| Crystal | Symmetry | Theory | Maximum acousto-optic figure of merit M2 for longitudinal waves [10⁻¹⁵ s³/kg] | Maximum Brillouin figure of merit n⁷p²/(ρv) [10⁻⁹ m² s/kg] | Orientation-averaged dn/dp [10⁻³ per GPa] | Largest stress-optical coefficient [per TPa] |
|---|---|---|---|---|---|---|
| zirconium dioxide | P4_2/nmc | r²SCAN+rVV10 | 1.40 | 111.6 | 1.19 | 4.88 |